Crystal & Space group & Case & Method & Result \\
\hline
Ca2SnO4 & Imma & 119Sn Mössbauer spectrum & r2SCAN & Sn isomer shift relative to CaSnO3 or SnO2 0.24 mm/s; quadrupole splitting ΔEQ of Sn 1.12 mm/s; Vzz(Sn) -12.7 ×10²¹ V/m²; Sn quadrupolar asymmetry parameter ηQ 0.62 \\
Pd8Sn2Te & I4/mmm & 119Sn Mössbauer spectrum & r2SCAN & Sn isomer shift relative to CaSnO3 or SnO2 1.51 mm/s; quadrupole splitting ΔEQ of Sn 0.26 mm/s; Vzz(Sn) -3.19 ×10²¹ V/m²; Sn quadrupolar asymmetry parameter ηQ 0.00 \\
Sr5SnSi2 & I4/mcm & 119Sn Mössbauer spectrum & r2SCAN & Sn isomer shift relative to CaSnO3 or SnO2 1.84 mm/s; quadrupole splitting ΔEQ of Sn 0.07 mm/s; Vzz(Sn) -0.85 ×10²¹ V/m²; Sn quadrupolar asymmetry parameter ηQ 0.00 \\
SnSc & Pnma & 119Sn Mössbauer parameters & r2SCAN & Sn isomer shift relative to CaSnO3 or SnO2 1.89 mm/s; quadrupole splitting ΔEQ of Sn 1.01 mm/s; Vzz(Sn) -11.8 ×10²¹ V/m²; Sn quadrupolar asymmetry parameter ηQ 0.43 \\
Cu8Sn & I4/mmm & 119Sn Mössbauer spectrum & r2SCAN & Sn isomer shift relative to CaSnO3 or SnO2 1.60 mm/s; quadrupole splitting ΔEQ of Sn -0.02 mm/s \\
Au6Sn2Bi & C2/c & 119Sn Mössbauer spectrum & r2SCAN & Sn isomer shift relative to CaSnO3 or SnO2 2.18 mm/s; quadrupole splitting ΔEQ of Sn -0.49 mm/s; Vzz(Sn) 5.92 ×10²¹ V/m²; Sn quadrupolar asymmetry parameter ηQ 0.18 \\
Sn2Zn4Ba3 & C2/m & 119Sn Mössbauer parameters & r2SCAN & Sn isomer shift relative to CaSnO3 or SnO2 1.88 mm/s; quadrupole splitting ΔEQ of Sn 0.47 mm/s; Vzz(Sn) -5.31 ×10²¹ V/m²; Sn quadrupolar asymmetry parameter ηQ 0.64 \\
SnAg2BaTeS3 & P1 & 119Sn Mössbauer parameters & r²SCAN+rVV10 & Sn isomer shift relative to CaSnO3 or SnO2 1.48 mm/s; quadrupole splitting ΔEQ of Sn -0.21 mm/s; Vzz(Sn) 2.34 ×10²¹ V/m²; Sn quadrupolar asymmetry parameter ηQ 0.67 \\
Sn3Y8AsTe4 & R-3m & 119Sn Mössbauer parameters & r²SCAN+rVV10 & Sn isomer shift relative to CaSnO3 or SnO2 1.87 mm/s; quadrupole splitting ΔEQ of Sn -0.10 mm/s; Vzz(Sn) 1.21 ×10²¹ V/m²; Sn quadrupolar asymmetry parameter ηQ 0.53 \\
LaAgAuSn & F-43m & 119Sn Mössbauer spectrum & r2SCAN & Sn isomer shift relative to CaSnO3 or SnO2 2.06 mm/s; quadrupole splitting ΔEQ of Sn 0.00 mm/s \\
Bi2SnSe4 & R-3m & 119Sn Mössbauer spectrum & r²SCAN+rVV10 & Sn isomer shift relative to CaSnO3 or SnO2 3.74 mm/s; quadrupole splitting ΔEQ of Sn 0.01 mm/s; Vzz(Sn) -0.07 ×10²¹ V/m²; Sn quadrupolar asymmetry parameter ηQ 0.00 \\
SnIn5Mg4 & P4/mmm & 119Sn Mössbauer parameters & r2SCAN & Sn isomer shift relative to CaSnO3 or SnO2 2.93 mm/s; quadrupole splitting ΔEQ of Sn -0.23 mm/s; Vzz(Sn) 2.73 ×10²¹ V/m²; Sn quadrupolar asymmetry parameter ηQ 0.00 \\